Compound, Symmetry, Case, Theory, Remark, Result
AcPtI, P-3m1, -, r²SCAN+rVV10, -, electron density-of-states effective mass 1.4 m_0; effective conduction band density of states (300 K) 4.1e+19 cm⁻³; energy separation to the next conduction band 0.28 eV; mh* 1.4 m_0; mh* (DOS) 6.7 m_0; effective DOS Nv (T = 300 K) 4.4e+20 cm⁻³
Sc4SnTe3, I4/mmm, -, r²SCAN+rVV10, -, per-atom electron population of the occupied Te(5s) states 1.7; normalized first moment of the occupied Te 5s projected density of states about EF -12.80 eV; per-atom electron population of the occupied Te(5p) states 4.7; normalized first moment of the occupied Te 5p projected density of states about EF -4.46 eV
monoclinic HfO2, P21/c, Sr on Hf's site next to interstitial F, hybrid DFT (HSE06), Sr_Hf–F_i(-1) can rearrange into a lower defect; the host may rearrange around Sr_Hf–F_i(-1); Sr_Hf–F_i can rearrange into a lower defect, ε(-/3-) − Ev 2.24 eV; Ec − ε(-/3-) 3.45 eV
Ba₂Pd₃ZnSn₄, P4̄m2, -, DFT (r2SCAN), -, energy width ΔE of the hyperbolic window 0.00 eV; interband ε2 averaged over 800–2500 nm 30